Compound  Space group  Case  Theory  Volume change on inserting one S atom [Å^3]  Total magnetic moment of the cell with one extra S atom relative to the pristine cell [μB]
La<sub>3</sub>PbSn<sub>6</sub>  Cmmm  S<sub>i</sub> defect  DFT-r2SCAN  20.9  0.00